Ba2Ta5O9 (P4/mmm, #123) / DFT (r2SCAN) / ε″ (interband, 0.5 eV) 0.73 / ε″ (interband, 0.75 eV) 4.9 / ε″ (interband, 1 eV) 11 / ε″ (interband, 1.25 eV) 9.8 / ε″ (interband, 1.5 eV) 8.1 / ε″ (interband, 2 eV) 5.9
SrBiO2Cl (Cmcm, #63) / r²SCAN shifted to the HSE06 gap + spin-orbit coupling / n_∞ 2.00 / clamped-ion dielectric permittivity ε(∞) 3.99 / refractive index at 589 nm 2.05 / long-wavelength refractive-index anisotropy 0.135 / Δn at 589 nm 0.153 / V-number 25
tetragonal WSi2(001)/α-V3S(110) interface / r²SCAN+rVV10 / work of separation 3.86 J/m2 / shortest distance across the interface 2.39 Å / junction contact potential 1.08 eV
NdH2Br (R-3m) / hybrid DFT (HSE06) (remark: 4f levels left out) / calculated lowest direct bandgap 2.71 eV
AgRuTeO6 (P-31c), at 600 K / DFT (r2SCAN) / median v_g of heat-carrying phonons along the direction of lowest κ 1.2 km s⁻¹ / median lifetime of phonons carrying heat along the worst-conducting direction 4.8 ps
Sc2MgRh (Immm) / DFT (r2SCAN) / L* value 76 / CIE 1976 a* coordinate 3 / b* 5 / CIE 1976 a,b chroma 6
CuSnZn2O4 (P2/m, #10) / DFT (r2SCAN) / mean bond length between the Cu site and its 6 nearest neighbours 2.730 Å
ordered W0.5Mo0.5SeS (P-6m2, #187), V_S center / hybrid DFT (HSE06) (remark: further charges may be stable) / transition level ε(0/-) measured from the VBM 1.04 eV / transition level ε(0/-) measured down from the CBM 0.22 eV
L12 VCo3, 600 K / DFT (r2SCAN) (remark: metallic, and in good metals electrons carry most of the heat; the lattice part leaves out scattering by electrons, so may be too high) / κ_L 22 W/m·K / k_L (no isotope scattering) 22 W/m·K / lattice thermal conductivity at a grain size of 100 nm 19 W/m·K / phonon thermal diffusivity 6.0 mm²/s / isochoric heat capacity Cv 3.74 MJ/(m³ K) / heat-capacity-weighted relative anharmonic linewidth (% of phonon frequency) 0.77
MnZr4(PO4)6 (R-3, #148) / r²SCAN+U / spontaneous magnetization 0.12 T
CoAg2Cu (P4/mmm, #123) / DFT-PBEsol (remark: without LO-TO splitting) / top zone-centre optical mode 223 cm^-1
Ba2ZnO3 (C2/c, #15), V_Zn^× center, Zn-rich / DFT (r2SCAN) / change in net magnetic moment 0.0 μB
Ta3S5 (P1, #1) / DFT (r2SCAN) / elastic modulus c45 -2.7 GPa / elastic modulus c46 10.2 GPa / elastic modulus c56 0.5 GPa
HfZrO (P3m1) / DFT (r2SCAN) / ρλ figure of merit along the worst transport axis 24.5 ×10⁻¹⁶ Ω m²
CoAgAl2 (P4/mmm, #123) / DFT (r2SCAN) / per-atom electron population of the occupied Co(3d) states 8.1 / barycentre of the filled part of the Co 3d band referenced to the Fermi energy -2.11 eV / per-atom electron population of the occupied Ag(4d) states 9.7 / barycentre of the filled part of the Ag 4d band referenced to the Fermi energy -6.00 eV / per-atom electron population of the occupied Al(3p) states 2.4 / barycentre of the filled part of the Al 3p band referenced to the Fermi energy -4.38 eV
Ho3Tl5 (Cmcm, #63) / DFT (r2SCAN) / bulk modulus 63 GPa
Mg2Nb2Ir3 (R-3m, #166), Mössbauer hyperfine parameters of 193Ir / DFT (r2SCAN) / mean isomer shift δ with respect to metallic iridium 1.30 mm/s
CrVSe4 (P2/m, #10) / r²SCAN+rVV10 / magnetization M 0.0 μ_B/atom
As2SeS2 (P21/c, #14), Sn_As center, 4e site (0.29, 0.67, 0.98) / r²SCAN+rVV10 with HSE06 band edges / zero-phonon energy for electron capture at a centre of charge 0 1.04 eV / lattice reorganization energy λ (e⁻ capture, initial q = 0) 0.25 eV / average vibrational quantum for electron capture by a centre of charge 0 28 meV / lower bound on the HR factor for electron capture at charge 0 8.9 / classical energy barrier to non-radiative electron capture by the defect in charge state 0 0.65 eV / photoluminescence peak energy for radiative recombination of a conduction-band electron with the defect in charge state 0 0.80 eV
BaAc2Mn2O7 (I4/mmm, #139) / r²SCAN+U / ħω_p (intraband, unscreened) 2.16 eV / lowest unscreened intraband plasma energy over electric-field directions 0.22 eV / lowest plasmon excitation energy 12.99 eV / solar absorptivity of the opaque material 76 % / daylight transmittance of a 10 nm film 83 % / width of the hyperbolic frequency range 0.55 eV
a-Si0.8Al0.2O1.9 gate dielectric on InGaAs2 / DFT (r2SCAN) (remark: a learned potential made the glass; this method failed its lab check) / density of the dielectric 2.261 g/cc / insulator's high-frequency relative permittivity ε_∞ 2.173
EuSiF6 (R-3m, #166), Mössbauer hyperfine parameters of 151Eu / DFT (r2SCAN) / δ(Eu) relative to EuF3 -16.9 mm/s / nuclear quadrupole coupling constant of europium 1.73 mm/s / V_zz(Eu) 1.37 ×10²¹ V/m² / Eu quadrupolar asymmetry parameter η_Q 0.00
Y4AgS2 (Cmcm) / DFT (r2SCAN) / ħω_p (intraband, unscreened) 2.18 eV / lowest unscreened intraband plasma energy over electric-field directions 1.61 eV / lowest plasmon excitation energy 12.74 eV / solar absorptivity of the opaque material 51 % / daylight transmittance of a 10 nm film 46 % / width of the hyperbolic frequency range 0.00 eV
La5IrSn2 (Pbam, #55) / DFT (r2SCAN) / ε″ (interband, 0.5 eV) 51 / ε″ (interband, 0.75 eV) 29 / ε″ (interband, 1 eV) 29 / ε″ (interband, 1.25 eV) 23 / ε″ (interband, 1.5 eV) 19 / ε″ (interband, 2 eV) 15
YAuOSe (Cmme, #67) / DFT (r2SCAN) / rigidity modulus 39.3 GPa / Young's modulus of elasticity 103 GPa / Poisson coefficient 0.31 / ρ 8.41 g/cc / bulk modulus (K) 89.2 GPa / universal anisotropy index (5G_V/G_R + K_V/K_R − 6) 0.89
Sn2WF8 (C2/m, #12) / r²SCAN+U+rVV10 / paramagnetic Curie temperature θ_p 0.21 K
C12H9MnO3S (P21/m, #11) / r²SCAN+rVV10 / energy offset between the first and second valence bands 0.10 eV
Pb5Sn3 (P4/mmm, #123) / AM05 (remark: doubtful) / density of states N(E) averaged over approximately E_F ± 0.2 eV 0.420 states/eV per atom
a-B11Co79Si10 / DFT (r2SCAN) (remark: a learned potential made the glass) / mass density 8.14 g/cc
BaAu3GaS4 (C2221, #20) / DFT (r2SCAN) / magnetization M 0.0 μ_B/atom
SrIn2As2O7 (R32, #155) / DFT (r2SCAN) (remark: has imaginary modes) / minimum phonon frequency (negative if imaginary) -62 cm^-1 / frequency of the highest phonon mode 891 cm^-1 / frequency of the uppermost LO branch as q → 0 891 cm^-1
NiFe2(PO4)2 (P21, #4) / r²SCAN+U / electron DOS effective mass 14 m₀ / effective density of states in the conduction band at room temperature 1.3e+21 per cm³ / splitting between the lowest CB and the next like-spin CB 0.17 eV / effective hole mass for density of states calculations 33 m₀ / N_V (300 K) 4.7e+21 per cm³ / valence-band separation E_v1 − E_v2 within the VBM spin channel 0.25 eV